Simulation summary

Q: What does PET-OMat-S (machine-learned potential) give for Y4Zr3TaAs4 (C2/m)?
A: The transverse acoustic velocity v_T in polycrystalline form is 2.677 km s⁻¹ and the Debye temperature derived from elastic moduli is 317.5 K.

Q: What does PBEsol give for HgAg2Cl2Br2 (C2)?
A: The transverse acoustic velocity v_T in polycrystalline form is 0.778 km s⁻¹ and the Debye temperature derived from elastic moduli is 84.98 K.

Task: estimate the PBEsol result for Ag2PbSiS2Se2 (Fmm2).
Answer: transverse acoustic velocity v_T in polycrystalline form 1.536 km s⁻¹ and Debye temperature derived from elastic moduli 178.8 K

Task: estimate the MACE-MPA-0 (machine-learned potential) result for Sn4In4RuMn3 (P4).
Answer: transverse acoustic velocity v_T in polycrystalline form 2.049 km s⁻¹ and Debye temperature derived from elastic moduli 247.8 K

Q: What does PBEsol give for SnCo2Mn (P4/mmm)?
A: The transverse acoustic velocity v_T in polycrystalline form is 3.047 km s⁻¹ and the Debye temperature derived from elastic moduli is 431.7 K.

Task: estimate the r2SCAN result for ordered Ba0.2Sr0.8Te (C2/m).
Answer: transverse acoustic velocity v_T in polycrystalline form 2.104 km s⁻¹ and Debye temperature derived from elastic moduli 204.9 K

Q: What does r2SCAN give for Pb2STe (C2/m)?
A: The transverse acoustic velocity v_T in polycrystalline form is 1.819 km s⁻¹ and the Debye temperature derived from elastic moduli is 192.9 K.

Task: estimate the PET-OMat-S (machine-learned potential) result for W3Ta3SiGe2 (P-6).
Answer: transverse acoustic velocity v_T in polycrystalline form 2.700 km s⁻¹ and Debye temperature derived from elastic moduli 355.8 K

Task: estimate the r2SCAN result for Sr2PoS (P4/mmm).
Answer: transverse acoustic velocity v_T in polycrystalline form 2.235 km s⁻¹ and Debye temperature derived from elastic moduli 226.8 K

Task: estimate the HSE06 result for Cd2Sb2O7 (cadmium pyroantimonate) (C2/m).
Answer: transverse acoustic velocity v_T in polycrystalline form 2.170 km s⁻¹ and Debye temperature derived from elastic moduli 290.4 K

Q: What does PET-OMat-S (machine-learned potential) give for Sn8Co3Fe (P422)?
A: The transverse acoustic velocity v_T in polycrystalline form is 2.372 km s⁻¹ and the Debye temperature derived from elastic moduli is 295.2 K.

Q: What does PET-MAD-S 1.6 (machine-learned potential) give for Bi3Al2Ga2Sb (C2)?
A: The transverse acoustic velocity v_T in polycrystalline form is 2.000 km s⁻¹ and the Debye temperature derived from elastic moduli is 209.8 K.